{"compound": "orthorhombic BaF4Fe", "space_group": "Cmc2_1", "method": "r2SCAN+D4", "remark": "in its own antiferromagnetic order", "net spin moment [Bohr magnetons per atom]": 0.00}